Simulation summary

calcium molybdenum oxide (Ca2MoO5) (C2) / DFT-r2SCAN (remark: signs depend on the cell's orientation) / second-harmonic coefficient (d22) 4.26 pm/V / second-harmonic coefficient (d16) -1.74 pm/V / second-harmonic coefficient (d23) -1.71 pm/V / second-harmonic coefficient (d14) 0.31 pm/V
AgInTeS (I212121) / DFT-r2SCAN (remark: signs depend on the cell's orientation) / second-harmonic coefficient (d14) 43.6 pm/V
MgZrIrIn intermetallic (F-43m) / DFT-r2SCAN (remark: signs depend on the cell's orientation) / second-harmonic coefficient (d14) -29.7 pm/V
B3 Cs1 Ge1 O7 (Pna21) / DFT-r2SCAN (remark: signs depend on the cell's orientation) / second-harmonic coefficient (d33) 1.28 pm/V / second-harmonic coefficient (d32) -0.81 pm/V / second-harmonic coefficient (d31) -0.36 pm/V
calcium aluminum tungsten oxide (Ca4Al6WO16) (I-4) / DFT-r2SCAN (remark: signs depend on the cell's orientation) / second-harmonic coefficient (d31) 0.54 pm/V / second-harmonic coefficient (d14) -0.01 pm/V
langasite-type calcium tantalum aluminum silicate / DFT-r2SCAN (remark: signs depend on the cell's orientation) / second-harmonic coefficient (d11) -0.81 pm/V
O3 Sb1 Sc1 (R3m) / DFT-r2SCAN (remark: signs depend on the cell's orientation) / second-harmonic coefficient (d33) 5.85 pm/V / second-harmonic coefficient (d31) 3.53 pm/V / second-harmonic coefficient (d22) 3.16 pm/V
gallium aluminum oxide (GaAlO3) (Pna21) / DFT-r2SCAN (remark: signs depend on the cell's orientation) / second-harmonic coefficient (d33) 0.57 pm/V / second-harmonic coefficient (d32) -0.23 pm/V / second-harmonic coefficient (d31) 0.15 pm/V
silver indium aluminum selenide (Ag2InAlSe4) (I-4) / DFT-r2SCAN (remark: signs depend on the cell's orientation) / second-harmonic coefficient (d14) 27.5 pm/V / second-harmonic coefficient (d31) -19.5 pm/V
BeSeO3·H2O (P212121) / DFT-r2SCAN (remark: signs depend on the cell's orientation) / second-harmonic coefficient (d14) 0.11 pm/V
ScAlCO (P63mc) / DFT-r2SCAN (remark: signs depend on the cell's orientation) / second-harmonic coefficient (d33) -28.8 pm/V / second-harmonic coefficient (d31) 16.2 pm/V
strontium tin sulfide (Sr2SnS4) (Ama2) / DFT-r2SCAN (remark: signs depend on the cell's orientation) / second-harmonic coefficient (d32) -12.6 pm/V / second-harmonic coefficient (d31) 10.2 pm/V / second-harmonic coefficient (d33) -5.86 pm/V
RbMgPO4·6H2O (Pmn21) / DFT-r2SCAN (remark: signs depend on the cell's orientation) / second-harmonic coefficient (d33) 0.84 pm/V / second-harmonic coefficient (d32) -0.54 pm/V / second-harmonic coefficient (d31) -0.48 pm/V
As4 Fe1 Si4 (P1) / DFT-r2SCAN (remark: signs depend on the cell's orientation) / second-harmonic coefficient (d32) -7.95 pm/V / second-harmonic coefficient (d12) 6.87 pm/V / second-harmonic coefficient (d31) -5.26 pm/V / second-harmonic coefficient (d23) -4.01 pm/V
cubic trihafnium tetranitride (I-43d) / DFT-r2SCAN (remark: signs depend on the cell's orientation) / second-harmonic coefficient (d14) 5.51 pm/V
MgInAlF6 (P312) / DFT-r2SCAN (remark: signs depend on the cell's orientation) / second-harmonic coefficient (d22) 0.39 pm/V